crystal	symmetry	system	functional	remark	result	measured
TiCo2Al	Fm-3m	on the lattice of TiPt2Al	r2SCAN meta-GGA	doubtful	magnetic moment per atom 0.29 μB per atom	unstrained TiCo2Al (Heusler): saturation moment per atom 0.185 μB
monoclinic AgPtF$_5$	C2/c, #15	-	r2SCAN meta-GGA	-	volume per atom 15.7 Å³/atom	-
Mg2GeSiN4	Pmn21	-	r2SCAN meta-GGA	-	effective mass of electrons 0.31 mₑ	-
orthorhombic HgCdZn$_2$Se$_4$	Pmm2, #25	-	r2SCAN meta-GGA	-	volume per atom 25.8 Å³/atom	-
triclinic K$_2$TaF$_8$	P$\bar{1}$, #2	-	r²SCAN shifted to the HSE06 gap	-	long-wavelength refractive index 1.41; optical permittivity ε$_{opt}$ 1.98; refractive index at a wavelength of 589 nm 1.42; optical birefringence (λ → ∞) 0.106; birefringence at 589 nm 0.125; reciprocal dispersive power 42	-
tetragonal HfZrRh$_2$Cu$_2$In$_2$	P$\bar{4}$m2, #115	-	r2SCAN meta-GGA	-	450 nm reflectance 53 %; 550 nm reflectance 42 %; 633 nm reflectance 36 %; 650 nm reflectance 37 %	-
trigonal Sr$_3$Ti$_2$SnO$_9$	P$\bar{3}$m1, #164	-	DFT-LDA	-	calculated lowest direct bandgap 2.623 eV	-
hexagonal Ca$_2$AuZn$_2$P$_3$	P6$_3$/mmc, #194	-	r2SCAN meta-GGA	-	elastic constant C$_{11}$ 154 GPa; elastic constant C$_{12}$ 67.4 GPa; elastic constant C$_{13}$ 35.1 GPa; elastic constant C$_{33}$ 116 GPa; elastic constant C$_{44}$ 36.2 GPa	-
hexagonal Zr$_3$NiRhPdAl$_3$	P$\bar{6}$, #174	-	r2SCAN meta-GGA	-	elastic constant C$_{11}$ 234 GPa; elastic constant C$_{12}$ 91.5 GPa; elastic constant C$_{13}$ 130 GPa; elastic constant C$_{33}$ 186 GPa; elastic constant C$_{44}$ 88.2 GPa	-
orthorhombic Ba$_2$HfF$_8$	Pnma, #62	-	r2SCAN meta-GGA	-	effective electron mass in the b direction 4.0 mₑ; m$_e$* along a 22 mₑ; electron effective mass m$_e$* along the c direction 42 mₑ	-
orthorhombic In$_2$AlAsSb$_2$	F222, #22	uniaxial strain ∥ [001]: +2%	DFT (PBEsol)	-	D(E) averaged from about 0.2 eV below to about 0.2 eV above E$_F$ 0.402 states/eV per atom; E$_{strain}$ 2.553 meV/atom; applied uniaxial stress (σ > 0 for tension) 1.669 GPa	-
tetragonal AgHg$_2$AlS$_4$	I$\bar{4}$2m, #121	Nd substitutional on Hg (Nd$_{Hg}$), in the growth limit that most favours this defect	r²SCAN with HSE06 band edges	-	defect formation energy at the valence band maximum (q = +1) -0.17 eV; defect formation energy at the valence band maximum (q = 0) 1.38 eV	-
C4H14F6N2O6P2U2	P21/c	-	r²SCAN+rVV10	-	absolute difference between majority- and minority-spin VBM energies 2.79 eV; spin splitting between the conduction band edges 1.02 eV	-
monoclinic TaCrNb$_2$C$_4$	C2/m, #12	-	MACE-MPA-0 (machine-learned potential)	-	arithmetic mean of the Voigt and Reuss shear moduli 166.2 GPa; aggregate Young's modulus Y (VRH) 421.4 GPa; Poisson's ratio (Hill) 0.268; isotropic aggregate V$_P$ 7.615 km/s; v$_t$ (polycrystal) 4.285 km/s; Θ$_D$ (elastic) 644.0 K	-
rock-salt BaTe	-	-	r2SCAN meta-GGA	-	calculated band gap 2.00 eV	-
tetragonal Nb$_2$S	P4/nmm, #129	-	r²SCAN+rVV10	-	CIELAB lightness 78; colour parameter a* 2; colour coordinate b* 3; chroma C* 4	-
tetragonal NbFeRh$_6$	P4/mmm, #123	-	r2SCAN meta-GGA	-	slope of ln(magnetic moment) vs. ln(volume) 0.61; K 258 GPa	-
orthorhombic Sc$_2$SSe$_2$	Immm, #71	-	MACE-MPA-0 (machine-learned potential)	-	lowest Γ-point phonon frequency excluding acoustic modes (imaginary reported as negative) 90.56 cm⁻¹	-
orthorhombic CsLiHgS$_2$	Cmme, #67	Hg-on-Cs antisite (Hg$_{Cs}$), in the growth limit that most favours this defect	r²SCAN+rVV10 with HSE06 band edges	-	defect formation energy at the valence band maximum (q = +1) 0.37 eV; defect formation energy at the valence band maximum (q = 0) 1.72 eV; defect formation energy at the valence band maximum (q = -1) 2.56 eV	-
Im-3m Na(110) on Pnma Co2Si(100)	-	-	r²SCAN+rVV10	-	work of separation (WoS) 1.57 J/m²; shortest distance across the interface 2.87 Å; contact potential difference V$_{CPD}$ -1.49 eV	-
monoclinic Tl$_2$SrUS$_4$	P2/m, #10	-	HSE06 hybrid DFT	-	calculated minimum direct energy gap 2.49 eV	-
LaMg2Zn2Sn2	R-3m	-	r2SCAN meta-GGA	-	real part of the dielectric constant at a wavelength of 633 nm 3.8; dielectric loss factor ε″ at 633 nm wavelength 27	-
tetragonal YAu$_2$	I4/mmm, #139	-	r2SCAN meta-GGA	-	elongation of the equilibrium crystal shape 1.22; flatness of the crystal's equilibrium form 1; fraction of the Wulff shape covered by the predominant {hkl} family 34 %; average surface energy γ$_{avg}$ of the Wulff particle 1.16 J/m²; ΔE$_f$ (5 nm particle) -0.723 eV atom⁻¹; equilibrium crystal shape (ECS) sphericity Ψ 0.93	-
orthorhombic La$_3$Rh$_4$Ge$_4$	Immm, #71	-	r2SCAN meta-GGA	-	shortest Rh–Ge bond length 2.46 Å; shortest La–Rh bond length 3.18 Å; shortest La–Ge bond length 3.19 Å	-
cubic MoAl$_{12}$	Im$\bar{3}$, #204	Be substitutional on Al (Be$_{Al}$), sublattice concentration 1/48	r2SCAN meta-GGA	-	cell parameter a 7.518 Å; mean distance between the dopant and its 11 nearest neighbours 2.742 Å; ΔV/V (per-atom volumes) -0.682 %	-
trigonal RbAg$_2$FeV$_2$O$_8$	P$\bar{3}$, #147	neutral vanadium-on-Ag antisite, calculated in a cell of 42 atoms	r2SCAN meta-GGA	not the ground state	mean outward relaxation of the nearest neighbours around the defect -0.401 Å; maximum host-atom displacement Δr$_{max}$ 0.433 Å	-
MoB4	P63/mmc	-	TM	-	volume per atom 8.1 Å³/atom	-
Ni2GaO4	I41/amd	-	sX-LDA	-	maximum local spin moment 1.741 Bohr magnetons	-
orthorhombic YAuO$_3$	Pbcm, #57	-	r2SCAN meta-GGA	-	density 8.29 g/cc	-
Pt5InAs	P4/mmm	-	HSE06+SOC	-	intrinsic Seebeck coefficient along the a axis at 300 K -3 μV K⁻¹; intrinsic Seebeck coefficient along the a axis at 600 K -4 μV K⁻¹; intrinsic Seebeck coefficient along the a axis at 900 K -5 μV K⁻¹; thermopower S (undoped, c direction, 300 K) -1 μV K⁻¹; thermopower S (undoped, c direction, 600 K) -3 μV K⁻¹; thermopower S (undoped, c direction, 900 K) -7 μV K⁻¹	-
zincblende MgTe(110) surface	-	-	r²SCAN+rVV10	-	surface energy per unit area 0.47 J/m²	-
monoclinic Cu$_2$NiSiO$_5$	C2/m, #12	T = 300 K	r²SCAN+U	-	median MFP of heat-carrying phonons 60 nm; median phonon group velocity (heat-carrying modes) 3.5 km/s; thermal-conductivity-weighted median phonon lifetime 17 ps	-